Simulation summary

| Crystal | Symmetry | System | Method | Remark | Result | experiment |
|---|---|---|---|---|---|---|
| RbKZnPb | Amm2 | - | r2SCAN shifted to the HSE06 gap | - | long-wavelength refractive index 3.42; high-frequency dielectric constant 11.7; n at 589 nm 4.05; optical birefringence (λ → ∞) 0.722; Δn(589 nm) 2.474; optical absorption edge at 1 μm⁻¹ (direct transitions only) 0.80 eV | - |
| Ag3CuIn4Te8 | P-4 | - | r2SCAN+rVV10 | without LO-TO splitting | highest Γ-point phonon frequency 176 cm⁻¹ | - |
| ordered In0.6Ga0.4As | R3m | +1.5% biaxial strain in the (0001) plane | LDA | - | cell volume per atom 26 Å³/atom | - |
| Ta2O5 (ditantalum pentoxide) | Pmmn | - | GGA-PBEsol | - | lowest optical-branch frequency at the BZ center (negative for an imaginary mode) 23.21 cm⁻¹; average lattice thermal conductivity at 300 K 11.74 W/(m K); mean κ_lat of the monoisotopic crystal at T = 300 K 11.74 W/(m K) | Ta2O5 (phase not stated): thermal conductivity = 0.2 W/(m K) (thin film coating, photothermal displacement) |
| orthorhombic potassium cyanide | Pmmn | free holes | r2SCAN + SOC | - | (S²σ/τ)_max at T = 300 K 7.8 ×10¹⁰ W/(m K² s); (S²σ/τ)_max at T = 600 K 18 ×10¹⁰ W/(m K² s); (S²σ/τ)_max at T = 900 K 23 ×10¹⁰ W/(m K² s) | - |
| P21/c Pb2O3(10-1) on Pm-3m BaSnO3(110) | - | - | r2SCAN+rVV10 with HSE06 band edges | - | valence band offset (film relative to the substrate) 0.677 eV; conduction band offset (film relative to the substrate) 0.0806 eV | - |
| ordered Hg0.5Zn0.5Se0.5Te0.5 | P3m1 | - | GGA-PBEsol | - | stiffness matrix element C44 15.13 GPa; νH 0.343; longitudinal acoustic velocity (polycrystalline average) 3.229 km s⁻¹; S-wave velocity of the polycrystalline material 1.577 km s⁻¹; ΘD (elastic) 173.0 K | - |
| Sr2RuAlSe6 | Fm-3m | - | r²SCAN | - | net magnetic moment μ 0.3 μ_B/atom | - |
| BeMn2F6 | C2/c | - | r2SCAN+U | - | compression modulus 90 GPa | - |
| MgCo3Al2 | P4/mmm | - | PET-OMat-S (machine-learned potential) | - | stiffness matrix element C44 114.0 GPa; νH 0.222; longitudinal acoustic velocity (polycrystalline average) 6.795 km s⁻¹; S-wave velocity of the polycrystalline material 4.064 km s⁻¹; ΘD (elastic) 580.4 K | - |
| InSbO4 (indium antimonate) | P21/c | free holes | HSE06 + SOC | - | (S²σ/τ)_max at T = 300 K 6.3 ×10¹⁰ W/(m K² s); (S²σ/τ)_max at T = 600 K 20 ×10¹⁰ W/(m K² s); (S²σ/τ)_max at T = 900 K 32 ×10¹⁰ W/(m K² s) | - |
| a-Si0.64Mg0.27Ca0.09O1.133N0.338 | - | - | r2SCAN+rVV10 | a learned potential made the glass | Cahill–Pohl κ_min at 300 K 1.3 W/(m K); high-T Cahill-Watson-Pohl minimum thermal conductivity 1.6 W/(m K); vL 7.10 km s⁻¹; shear-wave velocity VS 3.95 km s⁻¹ | - |